Computed values

Within DFT-r2SCAN, SrIn₄Ge₂ (Cmmm, #65) is found to have an electrons per atom (filled shells, Ge 4p) of 3.0 and a band centre from the Fermi level (filled shells, Ge 4p) of -2.82 eV.
C₅H₄O₂N₄ (P1̄, #2) was studied in r2SCAN+rVV10, where its electrons per atom (filled shells, N 2p) equals 3.4 and its band centre from the valence band top (filled shells, N 2p) equals -5.65 eV.
Ta5Al2Sn (Fmmm) was studied in DFT-r2SCAN, where its electrons per atom (filled shells, Ta 5d) equals 4.1, its band centre from the Fermi level (filled shells, Ta 5d) equals -2.12 eV, its electrons per atom (filled shells, Al 3p) equals 2.4, its band centre from the Fermi level (filled shells, Al 3p) equals -3.10 eV, its electrons per atom (filled shells, Sn 5s) equals 1.2 and its band centre from the Fermi level (filled shells, Sn 5s) equals -8.63 eV.
Within DFT-r2SCAN, BaIrZn₃ (Pm3̄m, #221) is found to have an electrons per atom (filled shells, Ba 5p) of 6.0, a band centre from the Fermi level (filled shells, Ba 5p) of -14.09 eV, an electrons per atom (filled shells, Ir 5d) of 8.7, a band centre from the Fermi level (filled shells, Ir 5d) of -2.41 eV, an electrons per atom (filled shells, Zn 3d) of 10 and a band centre from the Fermi level (filled shells, Zn 3d) of -6.93 eV.